crystal, space group, system, theory, remark, maximum zone-center phonon frequency (no LO-TO splitting) [cm⁻¹]
RuZnGa2, P4/mmm, -, r2SCAN, doubtful: it relaxed to a cell whose proportions differ from the given one's by over 8%; without LO-TO splitting, 218
Mo3PtSe8, R-3, -, r2SCAN, without LO-TO splitting, 223
MgNiP, "P-6m2, hexagonal", -, SevenNet-0 (machine-learned potential), without LO-TO splitting, 368
FeB, "P-6m2, hexagonal", "+2.25% biaxial strain in the (11-20) plane, other dimensions held", PET-OMAD-S (machine-learned potential), without LO-TO splitting, 605
VRuNi, "P-6m2, hexagonal", -, r2SCAN, without LO-TO splitting, 287
B2 AuMg, "Pm-3m, cubic", +2.25% biaxial strain in the (001) plane, HSE12+SOC, "doubtful: the k-mesh, or the interpolation on it, may be too coarse; without LO-TO splitting", 192
C14H10CoN8O2, "C2/m, monoclinic", -, r²SCAN+rVV10, has imaginary modes; without LO-TO splitting, 3255
Cd2SnAs4, Pnma, -, r²SCAN+rVV10, without LO-TO splitting, 262